PBEsol+SOC predicts that Hf6RhSb2 in P-62m has a phonon-limited resistivity at 300 K of 45.0 μΩ cm.

DFT (PBEsol) predicts that Nb$_2$MoN$_3$ in Cm has a phonon-limited resistivity at 300 K of 27.1 μΩ cm.

PBEsol+SOC gives TiHfN$_2$ in I4$_1$/amd a phonon-limited resistivity at 300 K of 21.0 μΩ cm.

DFT (r2SCAN) predicts that Zr$_3$NbC$_4$ in Pmmm has a phonon-limited resistivity at 300 K of 23.4 μΩ cm.

DFT (PBEsol) predicts that Ru$_3$HfTaTi in P3m1 (in the unit cell of TiTaNbRu$_3$) has a phonon-limited resistivity at 300 K of 19.4 μΩ cm.

DFT (PBEsol) predicts that IrPt$_2$Ge in Fmmm has a phonon-limited resistivity at 300 K of 52.2 μΩ cm.

DFT (r2SCAN) gives CdZnHfSc in P4mm (in the unit cell of ScHfZnIn) a phonon-limited resistivity at 300 K of 30.7 μΩ cm.

DFT (r2SCAN) gives Cu$_2$Y$_2$Te in P-6m2 a phonon-limited resistivity at 300 K of 46.0 μΩ cm.